1. NbMn2Ni9 [P4/mmm]: DFT-r2SCAN smallest cell that fits Si(111) within 2% 205 Å², strain at the best simple match to Si(111) 7.3 %
2. Sr4Al6O12Te [I-43m]: DFT-r2SCAN smallest cell that fits Si(111) within 2% 154 Å², strain at the best simple match to Si(111) 18.0 %